Simulation summary

r2SCAN+U gives MnSb₂O₆Se (C2/c, No. 15) a B/G of 1.77, a longitudinal wave speed cL of 3.48 km/s, a vt of 1.97 km/s, a Debye sound velocity vD of 2.19 km/s, a Debye temperature TD of 264 K and a minimum lattice thermal conductivity of 0.68 W/mK.

r²SCAN predicts that a neutral Lu vacancy in LuNi2 Laves phase (Fd-3m) (Lu-rich) has a ΔEf of 1.05 eV.